Within TPSS, HfTa2W3 in Amm2, No. 38 (remark: doubtful: it includes the strain energy of another functional's geometry) is found to have a formation energy per atom of 0.03 eV atom⁻¹. La2NIBr2 in C2/m, No. 12 was studied in hybrid DFT (HSE06), where its calculated minimum direct energy gap equals 2.88 eV, its calculated E_gap with SO coupling equals 2.66 eV and its calculated minimum direct band gap with spin-orbit coupling equals 2.72 eV.